First-principles data

Task: estimate the r2SCAN meta-GGA result for Zr5Pd9P7 (Amm2).
Answer: bulk modulus 157 GPa

Q: What does HSE06 hybrid DFT give for C on Al's site in amorphous Zr2Al2O7 (remark: this method missed its lab check; a learned potential made the glass; only 3 of 6 sites gave a value)?
A: The standard deviation over sites of the vertical level above valence band (charge -1 to 0) is 0.13 eV.

Q: What does r2SCAN+rVV10 give for Mo3Ge(110) [Pm-3n]/InP(110) [F-43m] (remark: this method failed a lab check: work of separation)?
A: The work of separation is 3.27 J/m².

Q: What does r2SCAN meta-GGA give for HfTi2AgN (P4/mmm, tetragonal)?
A: The quadrupole coupling size (N) is 0.263 MHz and the highest NQR line (N) is 0.197 MHz.

Q: What does r2SCAN+rVV10 give for Hg2CdTe2S (Cmc21) (at 300 K)?
A: The lattice thermal conductivity (a) is 0.39 W/(m K), the lattice thermal conductivity (b) is 0.40 W/(m K) and the lattice thermal conductivity (c) is 0.50 W/(m K).

Task: estimate the r2SCAN meta-GGA result for Ti5Co6Pd (Cmmm).
Answer: mean Bader basin volume (Ti) 9.7 Å³, mean Bader basin volume (Co) 15.3 Å³ and mean Bader basin volume (Pd) 17.5 Å³

Q: What does r2SCAN meta-GGA give for Ag8BiSe6 (R-3)?
A: The formation energy is -0.1 eV/atom.

Q: What does r2SCAN+SOC give for Mn3Ru3ZnP4 (P-6m2)?
A: The magnetic anisotropy constant is -1.00 MJ/m³ and the magnetic anisotropy energy is -0.31 meV per magnetic atom.

Q: What does r2SCAN meta-GGA give for Sc2SnP (R-3m, rhombohedral)?
A: The states at the Fermi level is 0.36 per eV per atom.

Q: What does r2SCAN meta-GGA give for C incorporated on the Al sublattice next to Hf incorporated on the Al sublattice (C_Al–Hf_Al) in alpha-aluminium oxide (remark: C_Al–Hf_Al(0) has rearranged away from the named sites)?
A: The binding energy (positive if they attract) (C_Al(-1) + Hf_Al(+1) → C_Al–Hf_Al(0)) is 2.01 eV.

Q: What does r2SCAN+rVV10 give for Sn2GaSbS5 (R3m, rhombohedral) (remark: doubtful: it relaxed to a cell whose proportions differ from the given one's by over 8%)?
A: The lowest optical phonon at the zone centre (negative if imaginary) is 18.66 cm⁻¹.

Task: estimate the HSE06 hybrid DFT result for Pb2CoNpO8 (Cmmm, orthorhombic).
Answer: theoretical band gap 1.9 eV